Computed values

- PtSnNb2S8 (Pm): r2SCAN+rVV10 unit-cell volume (12 atoms) 245.5 Å³
- Ag2PdCl5 (Cmcm, #63): r2SCAN+rVV10 unit-cell volume (32 atoms) 772.2 Å³
- Ba2Sr2As2O (I4/mmm, #139): r2SCAN+rVV10 unit-cell volume 410.3 Å³, number of atoms in the cell 14, volume per atom 29.31 Å³
- GeSc2Te4 (R-3m, #166): LDA unit-cell volume (hexagonal axes) 571.1 Å³, number of atoms in the cell 21, volume per atom 27.20 Å³
- Mg2CdZnSe4 (P4mm, #99): MACE-MPA-0 (machine-learned potential) unit-cell volume 170.8 Å³, number of formula units Z 1
- CsRu2As2 (I4/mmm, #139): r2SCAN+D3(BJ)-ATM unit-cell volume 239.4 Å³, number of atoms in the cell 10
- sodium bismuth sulfide (R-3m, #166): r2SCAN+rVV10 unit-cell volume (hexagonal axes, Z = 3) 281.8 Å³, volume per atom 23.48 Å³
- ScInW2O8 (P-3m1, #164): HSE06 unit-cell volume 223.9 Å³, number of formula units Z 1
- ordered Si0.5Ge0.5 (Pmma, #51): PET-MAD-S 1.6 (machine-learned potential) unit-cell volume (4 atoms) 85.58 Å³
- Sr2Si5N8 (Pmn2_1, #31): HSE06 unit-cell volume (30 atoms) 363.0 Å³
- Sr6Bi3O (Cmc2_1, #36): r2SCAN+rVV10 unit-cell volume (Z = 4) 1564 Å³
- Hf4C2N (F222, #22): PBE unit-cell volume 390.6 Å³, number of formula units Z 4, volume per atom 13.95 Å³